the holmium rhodium germanide HoRh2Ge2 (#139) was studied in r2SCAN meta-GGA, where its Drude plasma frequency equals 4.2 eV, its v_F,rms equals 0.46 ×10⁶ m/s, its total density of states at E_F (spin up + spin down) equals 0.54 per eV per atom, its λ_ep equals 0.42, its electron-phonon coupling parameter for transport equals 0.47 and its λ_tr-weighted median phonon energy equals 12 meV.
Within r2SCAN meta-GGA, intermetallic ScCuGa2 (#63) is found to have an ω_p (E ∥ a) of 4.0 eV, a plasma energy ħω_p in the b direction of 4.7 eV and an ω_p (E ∥ c) of 3.8 eV.
Within PBEsol+SOC, the scandium iridium phosphide Sc2Ir5P2 (#123) is found to have a Drude plasma frequency of 3.2 eV, a v_F,rms of 0.39 ×10⁶ m/s, a total density of states at E_F (spin up + spin down) of 0.36 per eV per atom, a λ_ep of 0.24, an electron-phonon coupling parameter for transport of 0.25 and a λ_tr-weighted median phonon energy of 16 meV.
Within r2SCAN meta-GGA, intermetallic Rb2Au3 (#71) is found to have an ω_p (E ∥ a) of 4.5 eV, a plasma energy ħω_p in the b direction of 4.8 eV and an ω_p (E ∥ c) of 2.1 eV.
ordered W0.5Mo0.5 (#65) was studied in r2SCAN meta-GGA, where its Drude plasma frequency equals 7.9 eV, its v_F,rms equals 0.91 ×10⁶ m/s, its logarithmic average phonon frequency ω_log equals 21 meV, its Allen–Dynes root-mean-square phonon frequency ω_2 equals 23 meV, its product λ⟨ω²⟩ of electron-phonon coupling strength and mean-square phonon energy equals 180 meV² and its phonon energy ħω where cumulative λ(ω) reaches λ/2 equals 22 meV.